r2SCAN+D3(BJ) run on monoclinic C2H6Zn in P21/c, No. 14 finished: volume of the conventional unit cell = 166.8 Å³, number of formula units Z = 2
r2SCAN+D4 run on rhombohedral AgScSe2 in R3m, No. 160 finished: volume of the unit cell (hexagonal axes) = 281.9 Å³, number of atoms in the cell = 12
r2SCAN+U run on Cs13Fe17O32 in I-4 finished: cell volume (124 atoms) = 2277 Å³, volume per atom = 18.36 Å³
r²SCAN run on Ti2C in Fd-3m finished: unit-cell volume (Z = 16) = 641.3 Å³, volume per atom = 13.36 Å³